DFT results

Crystal	Symmetry	Theory	Result
KCuNiSe3	P21/m	r²SCAN	saturation magnetic polarisation Js 0.020 T; spin polarization of the density of states at the Fermi level 68 %
Ac5Nb2O12	C2/m	r2SCAN shifted to the HSE06 gap	refractive index nc at 589 nm 1.88; refractive index along a* (λ = 589 nm) 2.13; n (E ∥ b, λ = 589 nm) 2.42
ordered Zn0.5Cd0.5Se	P-4m2	GGA-PBEsol	V/N 25.1 Å³/atom
Sc6Pt2Ga	Immm	r²SCAN	volume-normalized absorption cross section of a small nanosphere in water (400–700 nm) 19 μm²/μm³; volume-normalized absorption cross section of a small nanosphere in water (700–1350 nm) 5.0 μm²/μm³